## rhombohedral CoMg2Zn3 (R-3m)
GGA-PBEsol results
unit cell volume (hexagonal axes): 264.4 Å³
number of formula units Z: 3

## hexagonal GeSb4Te7
LDA results
conventional cell volume (Z = 1): 363.6 Å³
volume per atom: 30.30 Å³

## tetragonal As32Ge8PdSi8Zn15 (P-4)
r2SCANh results
conventional cell volume: 1400 Å³
number of formula units Z: 1

## cubic BCr2Pt6 (Fm-3m)
MACE-MPA-0 (machine-learned potential) results
unit cell volume: 530.3 Å³
number of atoms in the cell: 36
volume per atom: 14.73 Å³

## trigonal ordered Mg0.25Zn0.75Te (P3m1)
GGA-PBEsol results
unit cell volume (8 atoms): 233.6 Å³

## tetragonal Au4LiMnZn2 (P4/mmm)
PET-OMat-S (machine-learned potential) results
remark: not the ground state
cell volume V: 127.7 Å³
number of formula units Z: 1

## rhombohedral La3S6Sc (R-3)
r2SCAN+rVV10 results
conventional cell volume (hexagonal axes, Z = 6): 1642 Å³

## RePtS2Se2 (Cm)
r2SCAN+D3(BJ) results
volume of the conventional unit cell (12 atoms): 236.6 Å³

## rhombohedral La2NiRu3 (R-3m)
SevenNet-l3i5 (machine-learned potential) results
unit cell volume (hexagonal axes, 18 atoms): 335.1 Å³
volume per atom: 18.62 Å³

## GaBi (P4/nmm)
PET-OMat-S (machine-learned potential) results
unit cell volume: 110.6 Å³
number of formula units Z: 2
volume per atom: 27.64 Å³

## L12 AuCu3
EAM (force field) results
unit cell volume: 52.74 Å³
number of formula units Z: 1

## orthorhombic Cr3FeO6 (Cmc21)
PBE+U results
volume of the conventional unit cell: 410.4 Å³
number of atoms in the cell: 40

## NbTiFe (Imma)
GGA-PBEsol results
unit cell volume (12 atoms): 173.5 Å³

## hexagonal AgZn3 (P-6m2)
PET-MAD-S 1.6 (machine-learned potential) results
conventional cell volume (4 atoms): 60.02 Å³
volume per atom: 15.00 Å³

## monoclinic BaGeMg3N4 (Cm)
r2SCANh results
unit cell volume: 244.1 Å³
number of atoms in the cell: 18

## monoclinic C6H4Br2O2S (Cc)
r2SCAN+rVV10 results
cell volume (Z = 8): 1597 Å³

## KNa3I4 (Cmmm)
GGA-PBEsol results
unit-cell volume (16 atoms): 565.4 Å³

## orthorhombic AlIn3N3Sb (Pmm2)
GGA-PBEsol results
unit cell volume: 142.7 Å³
number of atoms in the cell: 8

## orthorhombic Al2As3In2P (Fmm2)
HSE results
unit cell volume: 794.6 Å³
number of formula units Z: 4

## monoclinic Co3Si5Y2 (C2/c)
r²SCAN results
unit-cell volume (40 atoms): 585.2 Å³
volume per atom: 14.63 Å³

## tetragonal Co8Ir (I4/mmm)
SOGGA results
cell volume V: 193.6 Å³
number of atoms in the cell: 18

## trigonal Cl6KMn4N (P3)
r2SCAN+U results
unit cell volume: 298.4 Å³
number of formula units Z: 1

## bromargyrite (AgBr)
r²SCAN results
unit cell volume: 193.5 Å³
number of formula units Z: 4
volume per atom: 24.19 Å³

## hexagonal Cs2Nb3Tc3Te6 (P-6)
r2SCAN+rVV10 results
unit cell volume (Z = 1): 412.7 Å³